First-principles data

1. MgS₁₄Si₂Y₆ (P3): DFT (r2SCAN) incompressibility 72 GPa
2. Ni₇Ta (P-6m2): DFT (r2SCAN) incompressibility 228 GPa
3. PbSi3 (P-4m2): DFT (PBEsol) incompressibility 67 GPa
4. Al₇Pd₂Sc₃ (R-3m): DFT (r2SCAN) incompressibility 108 GPa
5. Ba₂Fe₁₀NiO₂₂Sn₂ (P-3m1): r²SCAN+U incompressibility 147 GPa
6. ScAu2Zn3 (P6/mmm): DFT (r2SCAN) incompressibility 120 GPa
7. Y3PdPt8 (R3m): DFT (r2SCAN) incompressibility 174 GPa
8. AgAl₄Ni₂ (R3m): MACE-MPA-0 (machine-learned potential) incompressibility 103 GPa
9. OSc₃Zn₃ (Fd-3m): DFT (r2SCAN) incompressibility 111 GPa
10. TmLu2Fe9 (R-3m): DFT (r2SCAN) incompressibility 122 GPa
11. SrSn(AsO4)2 (P-3): DFT (r2SCAN) incompressibility 50 GPa
12. LaMg₁₇Y (R3m): DFT (r2SCAN) incompressibility 41 GPa
13. La₂Si₃ (Cmcm): DFT (r2SCAN) incompressibility 79 GPa
14. B₆LiSi (Imma): DFT (r2SCAN) incompressibility 161 GPa
15. α-germanium nitride: DFT (r2SCAN) incompressibility 186 GPa [measured: bulk modulus = 178 GPa (α)]
16. clinopyroxene Ge₂InNaO₆: DFT (r2SCAN) incompressibility 86 GPa